Simulation summary

At the r2SCAN level, CuAl2-type AgIn$_{2}$ shows a square root of the per-axis mean-square displacement (MSD) of Ag at 0 K of 0.047 angstrom and a square root of the per-axis mean-square displacement (MSD) of In at 0 K of 0.049 angstrom.
According to r2SCAN, CaMg$_{7}$Cu$_{5}$ intermetallic (space group Imm2) has an elastic modulus c$_{44}$ of 14.4 GPa, an elastic modulus c$_{55}$ of 17.2 GPa and an elastic modulus c$_{66}$ of 25.7 GPa.
At the r2SCAN level, La$_{2}$Rh$_{2}$Sn intermetallic (space group C2/c) shows a calculated density of 8.51 g/cm³, an energy above the convex hull of competing phases of 6 meV/atom, a cohesion energy of 5.28 eV atom⁻¹ and a DOS(E$_{F}$) of 0.68 per eV per atom.
At the HSE06 level, RbLiPuCl$_{5}$ (rubidium lithium plutonium chloride) (space group C2/c) shows a calculated energy band gap of 3.51 eV.
According to r²SCAN shifted to the HSE06 gap, K$_{4}$TlY$_{3}$O$_{8}$ (potassium thallium yttrium oxide) (space group R-3m) has a static refractive index n(0) of 1.89, a high-frequency dielectric constant of 3.57, a n(589 nm) of 1.94, a birefringence Δn at long wavelengths of 0.101, a birefringence (λ = 589 nm) of 0.118 and a reciprocal dispersive power of 22.
According to r2SCAN, Ca$_{3}$NiGa$_{3}$Ge$_{2}$ (calcium nickel gallium germanide) (space group P-62m) has a Bader volume averaged over Ca sites of 13.4 Å3, a Bader volume averaged over Ni sites of 18.8 Å3, a Bader volume averaged over Ga sites of 20.4 Å3 and a Bader volume averaged over Ge sites of 28.3 Å3.
According to r2SCAN, BaCu$_{3}$In$_{3}$ intermetallic (space group Pmmn) has a ρ × λ (worst axis) of 36.9 ×10⁻¹⁶ Ω m².
According to r²SCAN+rVV10, CsGdMgSe$_{3}$ (cesium gadolinium magnesium selenide) (space group Cmcm) has a m$_{e}$* of 18.00 m₀.
According to r2SCAN, Ta$_{2}$PtAl intermetallic (space group P4mm) has an ε″ (interband, 0.5 eV) of 56, an ε″ (interband, 0.75 eV) of 50, an ε″ (interband, 1 eV) of 42, an ε″ (interband, 1.25 eV) of 32, an ε″ (interband, 1.5 eV) of 30 and an ε″ (interband, 2 eV) of 32.
At the r2SCAN level, RbNaTlF$_{3}$ (rubidium sodium thallium fluoride) (space group P2$_{1}$/m) shows a m$_{e}$* of 0.61 m₀.
According to r2SCAN, pyrite iridium oxide has a Bader volume averaged over Ir sites of 11.6 Å3 and a Bader volume averaged over O sites of 8.8 Å3.
At the r²SCAN+rVV10 level, CaBi2S4 (space group Cmcm) shows a ratio of bulk to shear moduli (K/G) of 2.41, a longitudinal speed of sound of 4.25 km/s, a S-wave velocity V$_{S}$ of 2.20 km/s, an average acoustic velocity of 2.46 km/s, a T$_{D}$ of 251 K and a theoretical minimum κ$_{L}$ of 0.56 W/m-K.
According to r²SCAN+rVV10, SrPt$_{2}$Bi$_{4}$ intermetallic (space group P4$_{2}$/mnm) has a volume-normalized absorption cross section of a small nanosphere in water (400–700 nm) of 15 μm²/μm³ and a volume-normalized absorption cross section of a small nanosphere in water (700–1350 nm) of 4.4 μm²/μm³.
At the r2SCAN level, KNd$_{2}$NbO$_{6}$ (potassium neodymium niobium oxide) (space group C2/m) shows an ω$_{max}$ of 841 cm⁻¹, a highest LO phonon frequency at Γ of 841 cm⁻¹, a ⟨ω$_{ph}$⟩ of 315 cm⁻¹, a Debye temperature from the mean phonon frequency of 604 K, a widest phononic band gap of 47 cm⁻¹ and a zero-point energy of 58.6 meV/atom.
Measurements on Fe3Al (Fm-3m) find a saturation moment per atom of 1.3 μB. According to r2SCAN, D03-ordered triiron aluminide has a magnetic moment per atom of 1.86 μ_B/atom.
At the r²SCAN+U and HSE06 level, LiYMo$_{3}$O$_{8}$ (lithium yttrium molybdenum oxide) (space group P3m1) shows a position of the strongest infrared absorption band of 406 cm⁻¹, an IR intensity of the most intense mode of 2447 km/mol, a total infrared intensity of 12661 km/mol and an ω$_{LO}$,max of 821 cm⁻¹.
According to MACE-MPA-0 (machine-learned potential), CoPt$_{2}$Ni intermetallic (space group R-3m) has a B$_{0}$ of 227 GPa.
According to r²SCAN+rVV10, K$_{2}$YPaS$_{4}$ (potassium yttrium protactinium sulfide) (space group P2/m) has an electronic density of states at the Fermi level N(E$_{F}$) of 0.27 per eV per atom.
At the r²SCAN+rVV10 and r²SCAN level, MgCdSe$_{2}$ (magnesium cadmium selenide) (space group Cm) shows an electron Fröhlich parameter α$_{e}$ of 0.601, an e⁻ polaron binding energy of 19 meV, an electron polaron mass of 0.18 m₀, a hole–LO-phonon Fröhlich coupling α$_{h}$ of 1.48 and an E$_{bind}$ of the hole polaron of 47 meV.
According to HSE06+D3(BJ), Te2O3F2 (space group P-1) (-1% biaxial strain in the (001) plane) has a volume of 14.1 Å3/atom.
According to r²SCAN+rVV10, CuPtS$_{2}$Sb (001) (space group Pnma) has a surface energy σ of 0.64 J/m².
At the r²SCAN+rVV10 level, CsS$_{4}$Sb$_{2}$ (space group P-1) (temperature: 300 K) shows a κ-weighted median phonon group velocity for transport along the least conductive direction of 0.96 km/s and a median relaxation time τ of the heat carriers in the most thermally resistive direction of 9.3 ps.
According to HSE06 + SOC, n-type conduction in HfS$_{2}$ (hafnium disulfide) (space group Fd-3m) has a highest power factor normalised by the relaxation time at room temperature of 4.8 ×10¹⁰ W/(m K² s), a highest power factor normalised by the relaxation time at 600 K of 13 ×10¹⁰ W/(m K² s) and a highest power factor normalised by the relaxation time at 900 K of 25 ×10¹⁰ W/(m K² s).
At the r²SCAN+rVV10 with HSE06 band edges level, Pnma Sr3GeO(100) on Fm-3m ZrO2(110) shows a barrier height for holes going from Sr$_{3}$GeO to ZrO$_{2}$ of 4.09 eV and a barrier height for electrons going from ZrO$_{2}$ to Sr$_{3}$GeO of -0.25 eV.